{"compound": "CdCl2", "space_group": "R-3m", "lab value": "formation enthalpy -391.5 kJ/mol (C19, 298.15 K)", "method": "r2SCAN", "enthalpy of formation [eV/atom]": -1.38}
{"compound": "Ti3ZnCN", "space_group": "P-3m1", "method": "r2SCAN", "enthalpy of formation [eV/atom]": -1.09}
{"compound": "MgZr4InC2", "space_group": "P-6m2", "method": "PBEsol", "enthalpy of formation [eV/atom]": -0.64}
{"compound": "MgGa2HfO6", "space_group": "R3", "method": "LDA", "remark": "doubtful: it includes the strain energy of another functional's geometry", "enthalpy of formation [eV/atom]": -2.80}
{"compound": "tetragonal WSi2", "space_group": "I4/mmm", "lab value": "formation enthalpy -92.9 kJ/mol (tetragonal)", "method": "revTPSS", "enthalpy of formation [eV/atom]": -0.50}
{"compound": "Cs2ZnSiSe4", "space_group": "Fddd", "method": "r2SCAN+rVV10", "enthalpy of formation [eV/atom]": -1.10}
{"compound": "CaZn2Bi2", "space_group": "P-3m1", "method": "r2SCAN", "enthalpy of formation [eV/atom]": -0.36}
{"compound": "In2Ga5Sb4As3", "space_group": "Cm", "method": "r2SCAN", "enthalpy of formation [eV/atom]": -0.29}
{"compound": "cubic perovskite RbTaO3", "method": "r2SCAN", "enthalpy of formation [eV/atom]": -2.83}
{"compound": "HfAu6Al", "space_group": "C2/m", "method": "r2SCAN", "enthalpy of formation [eV/atom]": -0.34}
{"compound": "TiTaSnC", "space_group": "P-6m2", "method": "r2SCAN", "enthalpy of formation [eV/atom]": -0.60}
{"compound": "Pm2P3N7", "space_group": "C2/c", "method": "r2SCAN", "enthalpy of formation [eV/atom]": -1.24}
{"compound": "NbMo2RuN4", "space_group": "P3m1", "method": "r2SCAN", "enthalpy of formation [eV/atom]": -0.44}
{"compound": "In6Ga2Bi", "space_group": "C2/m", "method": "r2SCAN", "enthalpy of formation [eV/atom]": 0.07}
{"compound": "BaSrZn", "space_group": "P4/mmm", "method": "HSE06", "remark": "doubtful: it includes the strain energy of another functional's geometry", "enthalpy of formation [eV/atom]": -0.11}
{"compound": "TlInCr2O8·2H2O", "space_group": "C2/m", "method": "r2SCAN", "enthalpy of formation [eV/atom]": -1.52}